Simulation summary

Calculations on Nb2Ni2Sn intermetallic in Cmmm, #65 with r2SCAN meta-GGA yield a formation energy of -0.19 eV per atom.

Calculations on BaSbO2At in Cmcm, #63 with r2SCAN+rVV10 yield a formation energy of -2.02 eV per atom.

Calculations on W4Fe2C in Fd-3m with r2SCAN meta-GGA yield a formation energy of 0.06 eV per atom.

With r2SCAN meta-GGA, we obtain for ordered Sc2PSe0.5S0.5 in I-4m2, #119 a formation energy of -1.89 eV per atom.

With PET-OMAD-S (machine-learned potential), we obtain for MgAg2SiTe4 in I-42m, #121 a formation energy of -0.21 eV per atom.

Calculations on CaPt6Al12 intermetallic in R-3m, #166 with r2SCAN meta-GGA yield a formation energy of -0.87 eV per atom.

With r2SCAN meta-GGA, we obtain for Ti2VC3 in Immm a formation energy of -0.83 eV per atom.

Calculations on NbTaCo3Ag in R3m with BEEF-vdW (remark: doubtful: it includes the strain energy of another functional's geometry) yield a formation energy of 0.24 eV per atom.

Calculations on bismuth sodium titanate (NaBiTi2O6) in C2/m, #12 with DFT-LDA (remark: doubtful: it includes the strain energy of another functional's geometry) yield a formation energy of -2.71 eV per atom.

With r2SCAN meta-GGA, we obtain for Mn4RhPd3 intermetallic in Pmmm, #47 a formation energy of -0.52 eV per atom.

With HSE06 hybrid DFT, we obtain for HgPb4Se4Te in I4mm (remark: doubtful: it includes the strain energy of another functional's geometry) a formation energy of -0.45 eV per atom.

With r2SCAN meta-GGA, we obtain for La3Mg3Ni2Zn intermetallic in P-62m, #189 a formation energy of -0.23 eV per atom.

Calculations on Y4Zn5Ge6 (yttrium zinc germanide) in Cmc21, #36 with r2SCAN meta-GGA yield a formation energy of -0.64 eV per atom.

Calculations on CaSb2P in P4mm, #99 with r2SCAN+rVV10 yield a formation energy of -0.55 eV per atom.

Calculations on Li3Sc3Pd2PtSi3 in Imm2, #44 with revTPSS (remark: doubtful: it includes the strain energy of another functional's geometry) yield a formation energy of -0.81 eV per atom.

With r2SCAN meta-GGA, we obtain for Ta4MnNi in I422 a formation energy of -0.09 eV per atom.

With r2SCAN meta-GGA, we obtain for CaLa4Zn5 intermetallic in P4/mmm, #123 a formation energy of -0.31 eV per atom.

Calculations on dinickel silicide (Ni2Si) in P-62m, #189 with r2SCAN+rVV10 yield a formation energy of -0.54 eV per atom. In the lab, Ni2Si (orthorhombic, Pnma) shows a formation enthalpy of -34.1 kcal/mol, or -0.493 eV/atom (298 K).

With r2SCAN meta-GGA, we obtain for NbSn3S7Se in R3m, #160 a formation energy of -0.60 eV per atom.

With HSE06 hybrid DFT, we obtain for Ca2AuZn3 intermetallic in Cm, #8 (remark: doubtful: it includes the strain energy of another functional's geometry) a formation energy of -0.41 eV per atom.

With r2SCAN+rVV10, we obtain for C14H16FN5O3 in P-1, #2 a formation energy of -0.19 eV per atom.

Calculations on A15 Ti3Ir in Pm-3n, #223 with r2SCAN meta-GGA yield a formation energy of -0.62 eV per atom.

With r2SCAN+U, we obtain for KSrMnO4 (potassium strontium manganese oxide) in P212121, #19 a formation energy of -2.24 eV per atom.

With r2SCAN+rVV10, we obtain for Ag2ZnIn intermetallic in Pmmn, #59 a formation energy of -0.03 eV per atom.

Calculations on BaMgInGe2 (barium magnesium indium germanide) in I-4m2, #119 with r2SCAN meta-GGA yield a formation energy of -0.50 eV per atom.

With r2SCAN meta-GGA, we obtain for TiNi12Zn3 intermetallic in P4/mmm, #123 a formation energy of -0.20 eV per atom.

With r2SCAN meta-GGA, we obtain for Sr2RuMoO8 in I-4 a formation energy of -2.29 eV per atom.

With GGA-PBEsol, we obtain for barium thiosilicate (Ba2SiS4) in P21/m, #11 a formation energy of -1.70 eV per atom.

With PET-MAD-S 1.6 (machine-learned potential), we obtain for Ir2CuAl intermetallic in P4mm, #99 a formation energy of -0.23 eV per atom.

Calculations on W3MoSe8 in P-6m2 with r2SCAN+rVV10 yield a formation energy of -0.65 eV per atom.

With MACE-MPA-0 (machine-learned potential), we obtain for Sn2TiO4 (tin titanium oxide) in P-3m1, #164 a formation energy of -1.94 eV per atom.

With r2SCAN meta-GGA, we obtain for MnRe3Ga4Si4 (manganese rhenium gallium silicide) in I4mm, #107 a formation energy of -0.27 eV per atom.